[HSE06 + spin-orbit coupling] SnB2O3F2 (space group P31m), holes: Seebeck coefficient at 300 K (doping 1e+18 per cm³) = 633 μV/K, Seebeck coefficient at 300 K (doping 1e+19 per cm³) = 436 μV/K, Seebeck coefficient at 300 K (doping 1e+20 per cm³) = 246 μV/K, Seebeck coefficient at 300 K (doping 1e+21 per cm³) = 102 μV/K
[HSE06 + spin-orbit coupling] AuS (space group C2/m), conduction-band electrons: Seebeck coefficient at 300 K (doping 1e+18 per cm³) = -493 μV/K, Seebeck coefficient at 300 K (doping 1e+19 per cm³) = -297 μV/K, Seebeck coefficient at 300 K (doping 1e+20 per cm³) = -116 μV/K, Seebeck coefficient at 300 K (doping 1e+21 per cm³) = -27 μV/K
[r²SCAN + spin-orbit coupling] Föppl-structure Li2O2, hole-type charge carriers: Seebeck coefficient at 300 K (doping 1e+18 per cm³) = 775 μV/K, Seebeck coefficient at 300 K (doping 1e+19 per cm³) = 577 μV/K, Seebeck coefficient at 300 K (doping 1e+20 per cm³) = 379 μV/K, Seebeck coefficient at 300 K (doping 1e+21 per cm³) = 185 μV/K
[HSE06 + spin-orbit coupling] C2H5KN3O3PS2 (space group P-1), hole-type charge carriers (remark: The holes are so heavy that they may hop rather than move in bands, which the calculation assumes): Seebeck coefficient at 300 K (doping 1e+18 per cm³) = 708 μV/K, Seebeck coefficient at 300 K (doping 1e+19 per cm³) = 510 μV/K, Seebeck coefficient at 300 K (doping 1e+20 per cm³) = 311 μV/K, Seebeck coefficient at 300 K (doping 1e+21 per cm³) = 110 μV/K
[r²SCAN + spin-orbit coupling] BaSr3Bi2O (space group I4mm), hole-type charge carriers (remark: The undoped crystal's own electrons and holes change the coefficient by 10 μV/K or more up to 10¹⁹ per cm³ at 900 K, and the second set's often at heavier doping and lower temperature too. Those values hang on the gap, and on giving electrons and holes the same relaxation time. r2SCAN usually makes a gap too narrow. HSE06 gives these bands a gap of 0.68 eV): Seebeck coefficient at 300 K (doping 1e+18 per cm³) = 373 μV/K, Seebeck coefficient at 300 K (doping 1e+19 per cm³) = 188 μV/K, Seebeck coefficient at 300 K (doping 1e+20 per cm³) = 46 μV/K
[HSE06 + spin-orbit coupling] NaSi (space group C2/c), hole-type charge carriers: Seebeck coefficient at 300 K (doping 1e+18 per cm³) = 593 μV/K, Seebeck coefficient at 300 K (doping 1e+19 per cm³) = 394 μV/K, Seebeck coefficient at 300 K (doping 1e+20 per cm³) = 198 μV/K, Seebeck coefficient at 300 K (doping 1e+21 per cm³) = 59 μV/K
[HSE06 + spin-orbit coupling] famatinite (Cu3SbS4), hole-type charge carriers: Seebeck coefficient at 300 K (doping 1e+18 per cm³) = 568 μV/K, Seebeck coefficient at 300 K (doping 1e+19 per cm³) = 370 μV/K, Seebeck coefficient at 300 K (doping 1e+20 per cm³) = 183 μV/K, Seebeck coefficient at 300 K (doping 1e+21 per cm³) = 54 μV/K
[r²SCAN + spin-orbit coupling] Rb4SnO4 (space group P-1), conduction-band electrons: Seebeck coefficient at 300 K (doping 1e+18 per cm³) = -383 μV/K, Seebeck coefficient at 300 K (doping 1e+19 per cm³) = -194 μV/K, Seebeck coefficient at 300 K (doping 1e+20 per cm³) = -59 μV/K
[r²SCAN + spin-orbit coupling] Mg3PN (space group P4/mbm), hole-type charge carriers: Seebeck coefficient at 300 K (doping 1e+18 per cm³) = 484 μV/K, Seebeck coefficient at 300 K (doping 1e+19 per cm³) = 291 μV/K, Seebeck coefficient at 300 K (doping 1e+20 per cm³) = 122 μV/K, Seebeck coefficient at 300 K (doping 1e+21 per cm³) = 39 μV/K
[HSE06 + spin-orbit coupling] AlVO4 (space group C222_1), hole-type charge carriers: Seebeck coefficient at 300 K (doping 1e+18 per cm³) = 766 μV/K, Seebeck coefficient at 300 K (doping 1e+19 per cm³) = 567 μV/K, Seebeck coefficient at 300 K (doping 1e+20 per cm³) = 369 μV/K, Seebeck coefficient at 300 K (doping 1e+21 per cm³) = 172 μV/K
[HSE06 + spin-orbit coupling] BaAlNbO5 (space group C2/c), conduction-band electrons: Seebeck coefficient at 300 K (doping 1e+18 per cm³) = -712 μV/K, Seebeck coefficient at 300 K (doping 1e+19 per cm³) = -513 μV/K, Seebeck coefficient at 300 K (doping 1e+20 per cm³) = -315 μV/K, Seebeck coefficient at 300 K (doping 1e+21 per cm³) = -121 μV/K
[r²SCAN + spin-orbit coupling] V2WO8 (space group Cm), hole-type charge carriers: Seebeck coefficient at 300 K (doping 1e+18 per cm³) = 654 μV/K, Seebeck coefficient at 300 K (doping 1e+19 per cm³) = 456 μV/K, Seebeck coefficient at 300 K (doping 1e+20 per cm³) = 261 μV/K, Seebeck coefficient at 300 K (doping 1e+21 per cm³) = 98 μV/K
[HSE06 + spin-orbit coupling] TeS (space group P1), conduction-band electrons: Seebeck coefficient at 300 K (doping 1e+18 per cm³) = -442 μV/K, Seebeck coefficient at 300 K (doping 1e+19 per cm³) = -248 μV/K, Seebeck coefficient at 300 K (doping 1e+20 per cm³) = -88 μV/K, Seebeck coefficient at 300 K (doping 1e+21 per cm³) = -49 μV/K
[r²SCAN + spin-orbit coupling] As2Te2S (space group P-1), conduction-band electrons (remark: The undoped crystal's own electrons and holes change the coefficient by 10 μV/K or more up to 10¹⁸ per cm³ at 600 K and up to 10¹⁹ at 900 K, and the second set's often at heavier doping and lower temperature too. Those values hang on the gap, and on giving electrons and holes the same relaxation time. r2SCAN usually makes a gap too narrow. HSE06 gives these bands a gap of 0.74 eV): Seebeck coefficient at 300 K (doping 1e+18 per cm³) = -461 μV/K, Seebeck coefficient at 300 K (doping 1e+19 per cm³) = -270 μV/K, Seebeck coefficient at 300 K (doping 1e+20 per cm³) = -119 μV/K, Seebeck coefficient at 300 K (doping 1e+21 per cm³) = -26 μV/K
[r²SCAN + spin-orbit coupling] Bi2P4O13 (space group C2/c), conduction-band electrons: Seebeck coefficient at 300 K (doping 1e+18 per cm³) = -668 μV/K, Seebeck coefficient at 300 K (doping 1e+19 per cm³) = -470 μV/K, Seebeck coefficient at 300 K (doping 1e+20 per cm³) = -271 μV/K, Seebeck coefficient at 300 K (doping 1e+21 per cm³) = -70 μV/K
[r²SCAN + spin-orbit coupling] GeSb4S7 (space group P2_1/m), hole-type charge carriers (remark: The undoped crystal's own electrons and holes change the coefficient by 10 μV/K or more up to 10¹⁸ per cm³ at 900 K, and the second set's often at heavier doping and lower temperature too. Those values hang on the gap, and on giving electrons and holes the same relaxation time. r2SCAN usually makes a gap too narrow. HSE06 gives these bands a gap of 1.58 eV): Seebeck coefficient at 300 K (doping 1e+18 per cm³) = 553 μV/K, Seebeck coefficient at 300 K (doping 1e+19 per cm³) = 356 μV/K, Seebeck coefficient at 300 K (doping 1e+20 per cm³) = 169 μV/K, Seebeck coefficient at 300 K (doping 1e+21 per cm³) = 48 μV/K
[HSE06 + spin-orbit coupling] alpha-B6O, hole-type charge carriers: Seebeck coefficient at 300 K (doping 1e+18 per cm³) = 489 μV/K, Seebeck coefficient at 300 K (doping 1e+19 per cm³) = 301 μV/K, Seebeck coefficient at 300 K (doping 1e+20 per cm³) = 149 μV/K, Seebeck coefficient at 300 K (doping 1e+21 per cm³) = 46 μV/K
[r²SCAN + spin-orbit coupling] CsH5P2O6 (space group C2/c), conduction-band electrons: Seebeck coefficient at 300 K (doping 1e+18 per cm³) = -574 μV/K, Seebeck coefficient at 300 K (doping 1e+19 per cm³) = -378 μV/K, Seebeck coefficient at 300 K (doping 1e+20 per cm³) = -192 μV/K, Seebeck coefficient at 300 K (doping 1e+21 per cm³) = -69 μV/K
[HSE06 + spin-orbit coupling] Y4Te3Se2S2 (space group C2/m), conduction-band electrons: Seebeck coefficient at 300 K (doping 1e+18 per cm³) = -488 μV/K, Seebeck coefficient at 300 K (doping 1e+19 per cm³) = -294 μV/K, Seebeck coefficient at 300 K (doping 1e+20 per cm³) = -141 μV/K, Seebeck coefficient at 300 K (doping 1e+21 per cm³) = -70 μV/K
[r²SCAN + spin-orbit coupling] ZnAu2F8 (space group P2_1/c), conduction-band electrons: Seebeck coefficient at 300 K (doping 1e+18 per cm³) = -668 μV/K, Seebeck coefficient at 300 K (doping 1e+19 per cm³) = -471 μV/K, Seebeck coefficient at 300 K (doping 1e+20 per cm³) = -278 μV/K, Seebeck coefficient at 300 K (doping 1e+21 per cm³) = -106 μV/K
[r²SCAN + spin-orbit coupling] SrO2 (space group Pnma), conduction-band electrons: Seebeck coefficient at 300 K (doping 1e+18 per cm³) = -567 μV/K, Seebeck coefficient at 300 K (doping 1e+19 per cm³) = -370 μV/K, Seebeck coefficient at 300 K (doping 1e+20 per cm³) = -185 μV/K, Seebeck coefficient at 300 K (doping 1e+21 per cm³) = -59 μV/K
[r²SCAN + spin-orbit coupling] K2S3 (space group Cmc2_1), hole-type charge carriers: Seebeck coefficient at 300 K (doping 1e+18 per cm³) = 695 μV/K, Seebeck coefficient at 300 K (doping 1e+19 per cm³) = 496 μV/K, Seebeck coefficient at 300 K (doping 1e+20 per cm³) = 299 μV/K, Seebeck coefficient at 300 K (doping 1e+21 per cm³) = 110 μV/K
[r²SCAN + spin-orbit coupling] Cu2Ga2Te3Se (space group C2), hole-type charge carriers (remark: The undoped crystal's own electrons and holes change the coefficient by 10 μV/K or more up to 10¹⁹ per cm³ at 900 K, and the second set's often at heavier doping and lower temperature too. Those values hang on the gap, and on giving electrons and holes the same relaxation time. r2SCAN usually makes a gap too narrow. HSE06 gives these bands a gap of 1.19 eV): Seebeck coefficient at 300 K (doping 1e+18 per cm³) = 437 μV/K, Seebeck coefficient at 300 K (doping 1e+19 per cm³) = 251 μV/K, Seebeck coefficient at 300 K (doping 1e+20 per cm³) = 103 μV/K, Seebeck coefficient at 300 K (doping 1e+21 per cm³) = 40 μV/K
[r²SCAN + spin-orbit coupling] BaTi(AsO4)2 (space group C2/m), holes: Seebeck coefficient at 300 K (doping 1e+18 per cm³) = 708 μV/K, Seebeck coefficient at 300 K (doping 1e+19 per cm³) = 510 μV/K, Seebeck coefficient at 300 K (doping 1e+20 per cm³) = 312 μV/K, Seebeck coefficient at 300 K (doping 1e+21 per cm³) = 123 μV/K